crystal, space group, case, theory, remark, result
InBi₃O₆, #148, "Oᵢ center, at the defect's most favorable μ limit", r2SCAN with HSE06 band edges, further charges may be stable, defect formation enthalpy with the Fermi energy at midgap 0.44 eV
NiAg₂TeO₅, #12, -, r2SCAN+U, -, average volume per atom 13.9 Å³/atom
half-Heusler SnCuMg, -, -, PBEsol+SOC, -, electrical resistivity at 300 K 5.8 μΩ·cm
wurtzite-stannite copper cadmium germanium sulfide, #31, Cr_Cu center, DFT-HSE06, -, E(+1/0) - E_VBM 0.85 eV; E_CBM - E(+1/0) 0.83 eV